- Hf$_2$RhGe$_2$ in P4/mbm: r2SCAN meta-GGA energy above hull 33 meV/atom, cohesive energy 5.99 eV/atom, states at Fermi level 0.40 per eV per atom, unenhanced Sommerfeld coefficient 4.75 mJ/(mol K²), density 11.78 g/cm³, formation energy with spin-orbit coupling -0.803 eV/atom